First-principles data

Calculations on arsenic at an interstitial site (As<sub>i</sub>) in 2H-tungsten(IV) sulfide (P6<sub>3</sub>/mmc) with HSE06 yield a double donor level (2+/+) below E<sub>c</sub> of 1.34 eV and a transition level (+/-) below E<sub>c</sub> of 1.04 eV.

With r2SCAN with HSE06 band edges, we obtain for N on O's site in TiSn3O8 (Immm) (site 4h at 0 0.2 0.5) a triple donor level (3+/2+) below E<sub>c</sub> of 3.22 eV, an acceptor level (0/-) above E<sub>v</sub> of 2.30 eV and an acceptor level (0/-) below E<sub>c</sub> of 1.46 eV.

Calculations on Si on In's site in bixbyite In2O3 (Ia-3) (site 8a at 0 0 0) with r2SCAN with HSE06 band edges (remark: further charges may be stable) yield a donor level (+/0) below E<sub>c</sub> of 0.03 eV.

With HSE06, we obtain for lithium at an interstitial site (Li<sub>i</sub>) in gallium monoarsenide a donor level (+/0) below E<sub>c</sub> of 0.00 eV.

Calculations on an antimony-on-nitrogen antisite (SbN) in wurtzite-derived Mg<sub>2</sub>SbN<sub>3</sub> (Wyckoff site 8b, x = 0.16, y = 0.17, z = 0.39) with r2SCAN with HSE06 band edges (remark: further charges may be stable) yield a donor level (+/0) below E<sub>c</sub> of 1.14 eV.

With r2SCAN+rVV10 with HSE06 band edges, we obtain for an oxygen-on-selenium antisite (OSe) in Ba<sub>2</sub>OSe (Pmn2<sub>1</sub>) a donor level (+/0) below E<sub>c</sub> of 2.52 eV.

With HSE06, we obtain for bromine replacing selenium (BrSe) in monoclinic indium(II) selenide a donor level (+/0) below E<sub>c</sub> of 0.01 eV.

With r2SCAN with HSE06 band edges, we obtain for magnesium replacing lanthanum (MgLa) in rubidium lanthanum tungstate (C2/m) a triple donor level (3+/2+) below E<sub>c</sub> of 5.05 eV.

Calculations on titanium replacing niobium (TiNb) in barium indium niobate (Fm-3m) with r2SCAN with HSE06 band edges (remark: further charges may be stable) yield a donor level (+/0) below E<sub>c</sub> of 4.35 eV, an acceptor level (0/-) above E<sub>v</sub> of 0.95 eV and an acceptor level (0/-) below E<sub>c</sub> of 4.17 eV.

Calculations on the oxygen self-interstitial (O<sub>i</sub>) in lanthanum pyrosilicate (C2/m) with r2SCAN with HSE06 band edges yield a double donor level (2+/+) below E<sub>c</sub> of 6.18 eV, a donor level (+/0) above E<sub>v</sub> of 0.89 eV, a donor level (+/0) below E<sub>c</sub> of 5.33 eV, an acceptor level (0/-) above E<sub>v</sub> of 2.79 eV and an acceptor level (0/-) below E<sub>c</sub> of 3.43 eV.

Calculations on potassium replacing barium (KBa) in B8 baria with r2SCAN with HSE06 band edges yield an acceptor level (0/-) below E<sub>c</sub> of 3.37 eV.

With r2SCAN with HSE06 band edges, we obtain for the nitrogen self-interstitial (N<sub>i</sub>) in Ba<sub>2</sub>VN<sub>3</sub> (Cmce) (remark: further charges may be stable) a triple donor level (3+/2+) below E<sub>c</sub> of 2.40 eV, a double donor level (2+/+) above E<sub>v</sub> of 0.38 eV, a double donor level (2+/+) below E<sub>c</sub> of 2.02 eV and a donor level (+/0) below E<sub>c</sub> of 1.93 eV.